Compound  Symmetry  Case  Method  Defect formation energy at mid-gap under the most favorable growth conditions [eV]
AgTe3I  Pmna, No. 53  point defect H_i  the study of a defect (r2SCAN+rVV10, against HSE06's band edges)  1.85